Cd5Se4Te (space group I-4), (100) surface, 4.9 Å film; GGA-PBEsol; specific surface energy 0.5 J/m²
Ti5Ga2 (space group Imma), (123) surface; GGA-PBEsol; specific surface energy 2.1 J/m²
D022 TaAl3 (space group I4/mmm), (001) facet; r²SCAN; specific surface energy 2.2 J/m²
beta-Mn-type Pd3Ag2S, (211) facet; r²SCAN; specific surface energy 0.9 J/m²
ZnS (space group P4_2/mnm), (301) facet; r²SCAN; specific surface energy 0.5 J/m²
Ti2MoIr (space group Fm-3m), (110) surface; r²SCAN; specific surface energy 2.6 J/m²
LuCoGa (space group Pnma), (101) surface; r²SCAN; specific surface energy 1.3 J/m²
CeTeCl (space group P4/nmm), (001) surface, 8.1 Å film; PBEsol+SOC; specific surface energy 0.4 J/m²